DFT results

SevenNet-0 (machine-learned potential) run on RbAuF4 in P4/mmm finished: formation enthalpy = -1.57 eV atom⁻¹
LDA run on Ti4AuAsO2 in P-6m2 finished: formation enthalpy = -1.76 eV atom⁻¹
BLYP run on CdPb4Te5 in I4/mmm finished: formation enthalpy = -0.43 eV atom⁻¹
PBEsol run on ReGe in P2_13 finished: formation enthalpy = 0.08 eV atom⁻¹
BLYP run on SrAuSi3 in I4mm finished: formation enthalpy = -0.25 eV atom⁻¹
r2SCAN+rVV10 run on Ti3AsTe3 in P63/m finished: formation enthalpy = -0.93 eV atom⁻¹
HSE06 run on Al6ZnSr2 in C2/m finished: formation enthalpy = -0.17 eV atom⁻¹
r2SCAN+rVV10 run on VHgLiO4 in P-42_1m finished: formation enthalpy = -1.95 eV atom⁻¹